Simulation summary

r2SCAN meta-GGA gives Ca11Ga7 in Fm-3m an occupation n_4s per Ga atom of 1.5, a mean energy of the filled gallium 4s states measured from the Fermi level of -5.53 eV, an occupation n_4p per Ga atom of 3.2 and a mean energy of the filled gallium 4p states measured from the Fermi level of -1.37 eV.